Formula, Space group, Theory, Remark, Magnetic moment per formula unit [μB]
3R-MoSe2, R3m, r2SCAN+rVV10, -, 0.00
B2 Se4 Zn1, I-4, GGA-PBEsol, -, 0.00
Hf1 Rh4 Zn2, Cmmm, r2SCAN meta-GGA, -, 0.00
CrBO4, I-4, r2SCAN-L, another spin order may be lower, 1.00
Pb5 S1 Se9 Sn5, Pmc21, vdW-DF3-opt2, -, 0.00
manganoquadratite (AgMnAsS3), -, r2SCAN meta-GGA, -, 0.00
CaMgB2O5, P21/c, r2SCAN meta-GGA, -, 0.00
BaSO4, F-43m, HSE06 hybrid DFT, -, 0.00
Al2 Ga2 Mn3, C2/m, r2SCAN meta-GGA, -, 0.00
full-Heusler TiCo2Sn, -, GGA-PBEsol, -, 1.99
Rb2NiHCl6, C2/m, r2SCAN+U+rVV10, -, 0.00
Ga2PSe, P-3m1, r2SCAN+rVV10, -, 0.00